Computed values

r2SCAN run on AgZnPO4 [P21/c], (021) surface, ending in ZnO over AgO2 finished: surface energy γ = 0.56 J/m^2
r2SCAN run on Rb3Sr(BO3)2 [P-3m1, no. 164] (remark: elastically unstable) finished: mass density = 3.61 g/cm3
PET-MAD-S 1.6 (machine-learned potential) run on Cu2CdGeSe2Te2 [Fmm2, no. 42] finished: lowest ω_opt(Γ) (< 0 if imaginary) = 43.67 cm⁻¹, κ_l,avg (300 K) = 3.569 W/(m K), isotopically pure lattice thermal conductivity κ_pure at 300 K, averaged over x, y and z = 3.623 W/(m K)
r2SCAN+rVV10 run on P63/mmc YCuO2(11-20) on F-43m CdS(100) finished: interface separation energy = 1.04 J/m^2, shortest nearest-neighbour distance across the interface = 2.26 angstrom, interface dipole potential = -1.10 eV
r2SCAN run on Mn2Pd3Pt3 [Pmmm] finished: 44 component of the elastic stiffness tensor in Voigt notation = 91.2 GPa, 55 component of the elastic stiffness tensor in Voigt notation = 85.0 GPa, 66 component of the elastic stiffness tensor in Voigt notation = 99.0 GPa
r2SCAN run on Sr2NF [R-3m, no. 166] finished: Sr RMS displacement per axis at 0 K = 0.041 angstrom, N RMS displacement per axis at 0 K = 0.063 angstrom, F RMS displacement per axis at 0 K = 0.076 angstrom
r2SCAN run on Sr3In4Pb intermetallic [Cmcm, no. 63], (010) facet, 2 Sr termination above 2 In finished: outward displacement of the outermost Sr atoms relative to the slab centre = 0.00 angstrom
r2SCAN run on Cu8Al2Si (copper aluminum silicide) [C2/m, no. 12] finished: imaginary part of the interband dielectric function at 0.5 eV = 95, imaginary part of the interband dielectric function at 0.75 eV = 43, imaginary part of the interband dielectric function at 1 eV = 19, imaginary part of the interband dielectric function at 1.25 eV = 13, imaginary part of the interband dielectric function at 1.5 eV = 11, imaginary part of the interband dielectric function at 2 eV = 12
r2SCAN+rVV10 run on SiAsSe [C2, no. 5] finished: magnetization M = 0.00 μB/atom
r2SCAN+U shifted to the HSE06 gap run on Sr4VMoO8 (strontium vanadium molybdenum oxide) [C2/m, no. 12] finished: long-wavelength refractive index = 2.40, electronic contribution to the dielectric constant = 5.77, Δn(λ → ∞) = 0.770, birefringence at 589 nm = 0.744, direct optical absorption onset E_onset at 1 μm⁻¹ = 1.81 eV, calculated absorption onset relative to the band gap = 0.01 eV
r2SCAN run on Y2(CN2)3 [C2/m], interstitial H finished: ΔV on adding one H atom = 1.5 Å³, change in total magnetization of the cell upon insertion of one H atom = 0.00 Bohr magnetons
r2SCAN0 run on Ba3Mg8V(PO4)8 [P-3, no. 147] (remark: the magnetic order is undecided) finished: magnetization M = 0.06 μB/atom
r2SCAN+rVV10 run on C10H18MgN12O6 [P-1, no. 2] finished: electron effective mass m_n* (density of states) = 7.3 m_0, conduction band effective density of states N_c at 300 K = 5e+20 cm^-3, spacing of the two lowest CBs = 0.04 eV, effective mass (holes) = 7.4 m_0, hole DOS mass m_dh = 6.2 m_0, effective density of states in the valence band at 300 K = 3.9e+20 cm^-3
r2SCAN run on ErLu2N3 (erbium lutetium nitride) [P-3m1, no. 164] finished: electron effective mass m_n* (density of states) = 0.54 m_0, conduction band effective density of states N_c at 300 K = 1e+19 cm^-3, spacing of the two lowest CBs = 3.69 eV, effective mass (holes) = 0.47 m_0, hole DOS mass m_dh = 1.1 m_0, effective density of states in the valence band at 300 K = 2.8e+19 cm^-3
HSE06 run on CoV3S6 (cobalt vanadium sulfide) [P6322, no. 182] finished: calculated smallest valence-to-conduction band separation at the same k-point = 0.66 eV
r2SCAN+rVV10 run on Mg(0001) on SiC(110) (zinc blende structure) (remark: this method failed its lab check) finished: work of interfacial separation per unit area = 2.19 J/m^2, min(W_sep, 2γ_metal) = 1.33 J/m^2, contact angle θ = 0 degrees
r2SCAN run on Na2CdOTe [P4/mmm, no. 123] (remark: doubtful: the gap is so narrow that the bands may be crossed or inverted) finished: calculated band-gap energy = 0.13 eV
r2SCAN with HSE06 band edges run on Mg2B24C [P-4n2], interstitial H, in the growth that favours it most finished: defect formation energy E^f for a mid-gap Fermi level = 2.38 eV
r2SCAN+rVV10 run on Tl3Np3PuSe8 (thallium neptunium plutonium selenide) [R-3m, no. 166] finished: neptunium site moment = 3.54 Bohr magnetons, plutonium site moment = 4.76 Bohr magnetons
r2SCAN run on Sc8C2N3 [C2/m, no. 12] finished: bulk modulus B = 124 GPa
r2SCAN+rVV10 run on InSnSe3 (indium tin selenide) [P-31m, no. 162], two-dimensional crystal, 2-layer finished: energy of cleavage = 0.26 J/m^2
r2SCAN run on KCoNpN3 [P-1] finished: E_coh = 4.73 eV/atom, mass density = 6.17 g/cm3, formation enthalpy with spin-orbit coupling = -0.706 eV/atom
r2SCAN+U run on FeRuO4 (iron ruthenium oxide) [I41md, no. 109], calculated at 600 K finished: lattice contribution to the thermal conductivity parallel to a = 6.7 W/(m K), phonon thermal conductivity along b = 6.7 W/(m K), κ_L,c = 7.6 W/(m K)
r2SCAN run on G-phase Hf6Ni16Si7 finished: phonon free energy F_ph(50 K) = 41 meV/atom, phonon free energy F_ph(100 K) = 39 meV/atom, phonon free energy F_ph(200 K) = 26 meV/atom, phonon free energy F_ph(298 K) = 3 meV/atom, phonon free energy F_ph(600 K) = -110 meV/atom, phonon free energy F_ph(1000 K) = -317 meV/atom
r2SCAN+rVV10 run on RbYMgTe3 (rubidium yttrium magnesium telluride) [Cmcm, no. 63] finished: electron effective mass = 0.54 m_0
HSE06 run on Rb3BaSrTaO6 [C2, no. 5] finished: calculated band-gap energy = 4.42 eV
r2SCAN+rVV10 run on Hg32Be7TcSe40 (mercury beryllium technetium selenide) [P-4, no. 81] finished: maximum local moment m_max = 3.04 Bohr magnetons, volume magnetization μ_0M = 0.00 T, modulus of the electron spin polarization P(E_F) = 0.00 %, magnetic energy difference ΔE = E_other − E_FM (lowest-energy other order) = -8 meV per magnetic atom
r2SCAN run on Gd2Si2O7 [P21/c, no. 14], calculated at 300 K finished: lattice contribution to the thermal conductivity parallel to a = 2.6 W/(m K), phonon thermal conductivity along b = 3.0 W/(m K), κ_L,c = 2.8 W/(m K)
r2SCAN+U+rVV10 run on Rb2LiVBr6 (rubidium lithium vanadium bromide) [C2/m, no. 12] finished: magnetic ordering temperature in the mean-field approximation = 4.5 K, paramagnetic Curie temperature θ_p = -4.1 K
r2SCAN run on CoIr2Pt intermetallic [P4mm, no. 99] finished: bulk modulus B = 283 GPa
r2SCAN+rVV10 with HSE06 band edges run on film of rhombohedral ZnGeO3(0001) on orthorhombic TlAgTe(001) finished: band offset VBM(ZnGeO3) − VBM(TlAgTe) = -2.69 eV, band offset CBM(ZnGeO3) − CBM(TlAgTe) = 0.896 eV
r2SCAN run on Pb2SeTe [R-3m, no. 166], +3% (0001) biaxial strain finished: a-axis lattice constant = 4.629 angstrom, cell parameter along the c axis = 42.62 angstrom, mass density = 7.822 g/cm3, average nearest-neighbour interatomic distance = 3.192 angstrom, shortest Te–neighbor distance in the first coordination shell = 3.272 angstrom, maximum distance from Te to its first-shell neighbors = 3.277 angstrom